Computed values

| Compound | Space group | Functional | Result |
|---|---|---|---|
| AgGa(SeO₄)₂ | C2/m, monoclinic | r²SCAN | shear modulus 27.4 GPa; Young's modulus 69.6 GPa; Poisson ratio 0.27; density 4.82 g/cm³; hydrostatic bulk modulus 36.1 GPa; universal anisotropy index 2.5 |
| AgMg(SO₄)₂ | P2₁/c, monoclinic | r²SCAN | shear modulus 35.4 GPa; Young's modulus 89.2 GPa; Poisson ratio 0.26; density 3.59 g/cm³; hydrostatic bulk modulus 57.5 GPa; universal anisotropy index 0.62 |
| ZnSe₂ | P4̄2₁m, tetragonal | r²SCAN | shear modulus 15 GPa; Young's modulus 35 GPa |
| W2NiP3 | C2/m | r²SCAN | shear modulus 112 GPa; Young's modulus 287 GPa; Poisson ratio 0.28; density 10.3 g/cm³; hydrostatic bulk modulus 213 GPa; universal anisotropy index 0.58 |
| CaTi₂O₄ | I4₁/a, tetragonal | r2SCAN+U | shear modulus 35.7 GPa; Young's modulus 99.1 GPa; Poisson ratio 0.39; density 3.75 g/cm³; hydrostatic bulk modulus 147 GPa; universal anisotropy index 4.0 |
| Ta₂WSi₂ | P4/mbm, tetragonal | r²SCAN | shear modulus 137 GPa; Young's modulus 346 GPa; Poisson ratio 0.26; density 13.2 g/cm³; hydrostatic bulk modulus 239 GPa; universal anisotropy index 0.28 |
| La3Pt | Pnma | r²SCAN | shear modulus 14.5 GPa; Young's modulus 38.7 GPa; Poisson ratio 0.33; density 7.88 g/cm³; hydrostatic bulk modulus 38.8 GPa; universal anisotropy index 0.98 |
| YIr₆Ge₃Si | P6̄m2, hexagonal | r²SCAN | shear modulus 105 GPa; Young's modulus 274 GPa; Poisson ratio 0.31; density 14.6 g/cm³; hydrostatic bulk modulus 241 GPa; universal anisotropy index 0.01 |
| CaTaIr₂Al | I4̄m2, tetragonal | r²SCAN | shear modulus 39.0 GPa; Young's modulus 108 GPa; Poisson ratio 0.38; density 10.9 g/cm³; hydrostatic bulk modulus 147 GPa; universal anisotropy index 0.52 |
| LuNiC2 | Amm2 | r²SCAN | shear modulus 109 GPa; Young's modulus 273 GPa |
| CrPd6Au | P4/mmm | r²SCAN | shear modulus 52.3 GPa; Young's modulus 142 GPa; Poisson ratio 0.36; density 12.2 g/cm³; hydrostatic bulk modulus 173 GPa; universal anisotropy index 1.1 |
| Zr₄Zn₃ | P6/mmm, hexagonal | r²SCAN | shear modulus 52.1 GPa; Young's modulus 134 GPa; Poisson ratio 0.28; density 7.07 g/cm³; hydrostatic bulk modulus 103 GPa; universal anisotropy index 0.06 |
| Tl₂GeSe₃ | P1̄, triclinic | r²SCAN | shear modulus 7 GPa; Young's modulus 18 GPa |
| LiZn₂ScS₄ | Pmn2₁, orthorhombic | r2SCAN+rVV10 | shear modulus 18 GPa; Young's modulus 50 GPa |
| Sr(PF₆)F | P1̄, triclinic | r²SCAN | shear modulus 13.5 GPa; Young's modulus 35.9 GPa; Poisson ratio 0.32; density 3.56 g/cm³; hydrostatic bulk modulus 30.7 GPa; universal anisotropy index 5.0 |
| CrPd3Au2 | Cmmm | r²SCAN | shear modulus 47.3 GPa; Young's modulus 129 GPa; Poisson ratio 0.37; density 13.5 g/cm³; hydrostatic bulk modulus 162 GPa; universal anisotropy index 1.6 |
| Ti4Cr2C5As | P63/mmc | r²SCAN | shear modulus 128 GPa; Young's modulus 320 GPa |
| Ti₃TaCo₄ | R3̄m, rhombohedral | r²SCAN | shear modulus 80.8 GPa; Young's modulus 210 GPa; Poisson ratio 0.30; density 8.54 g/cm³; hydrostatic bulk modulus 177 GPa; universal anisotropy index 0.06 |
| Ba₂AlCrTe₅ | Cmc2₁, orthorhombic | r2SCAN+rVV10 | shear modulus 17.4 GPa; Young's modulus 44.5 GPa; Poisson ratio 0.28; density 5.48 g/cm³; hydrostatic bulk modulus 32.7 GPa; universal anisotropy index 0.96 |
| PtAu | R3̄m, rhombohedral | r²SCAN | shear modulus 46.8 GPa; Young's modulus 131 GPa; Poisson ratio 0.40; density 20 g/cm³; hydrostatic bulk modulus 210 GPa; universal anisotropy index 1.4 |
| Fe₅Pt₄Au | P4/mmm, tetragonal | r²SCAN | shear modulus 80.8 GPa; Young's modulus 214 GPa; Poisson ratio 0.32; density 14.8 g/cm³; hydrostatic bulk modulus 204 GPa; universal anisotropy index 0.83 |
| TaNbS₄ | P6̄m2, hexagonal | r2SCAN+rVV10 | shear modulus 32 GPa; Young's modulus 81 GPa |
| Ti₃Pd₂Pt₃ | Immm, orthorhombic | r²SCAN | shear modulus 60.6 GPa; Young's modulus 165 GPa; Poisson ratio 0.36; density 12.7 g/cm³; hydrostatic bulk modulus 198 GPa; universal anisotropy index 1.7 |
| Y₇Ru₂Te₂ | Imm2, orthorhombic | r²SCAN | shear modulus 33.4 GPa; Young's modulus 85.6 GPa; Poisson ratio 0.28; density 6.04 g/cm³; hydrostatic bulk modulus 64.4 GPa; universal anisotropy index 0.17 |